Calculated properties

Q: What does HSE06 give for AgCaCl5K2 in #36?
A: The calculated direct gap Eg^dir is 4.61 eV and the calculated band gap including spin-orbit coupling is 4.56 eV.

Task: estimate the r²SCAN+rVV10 result for O8Os2Sr in #12.
Answer: magnitude of the spin contribution to the osmium magnetic moment in the presence of SOC 0.32 Bohr magnetons and total spin magnetization with SOC 1.95 μB per formula unit

Task: estimate the MACE-MPA-0 (machine-learned potential) result for CaCu2Ga2Sr in #164.
Answer: min. optical phonon freq. at Γ (imag. as negative) 67.53 cm-1

Q: What does r²SCAN give for CaF2SSr in #107 ((1+1) SL)?
A: The direction-averaged optical dielectric constant is 3.508, the long-wavelength refractive index n∞ averaged over polarisation directions is 1.873 and the birefringence (ne − no) is -0.135.

Task: estimate the HSE06+SOC result for BaCaTe4 in P4/nbm.
Answer: undoped electrical conductivity over relaxation time along the a axis at 600 K 0.0063 ×10¹⁸ per Ω m s, undoped electrical conductivity over relaxation time along the a axis at 900 K 0.16 ×10¹⁸ per Ω m s, c-axis electrical conductivity per relaxation time σ/τ of the undoped material at 600 K 0.00077 ×10¹⁸ per Ω m s and c-axis electrical conductivity per relaxation time σ/τ of the undoped material at 900 K 0.016 ×10¹⁸ per Ω m s

Task: estimate the r²SCAN result for BaRh4Se8 in #12.
Answer: mean atomic volume 21 Å^3/atom

Q: What does r²SCAN+U+rVV10 give for Cl4CsMnRb in #11?
A: The enthalpy of formation is -2.0 eV atom⁻¹.

Task: estimate the r²SCAN result for CoNbV in #74.
Answer: C11 316 GPa, C12 119 GPa, C13 181 GPa, C22 345 GPa, C23 132 GPa and C33 306 GPa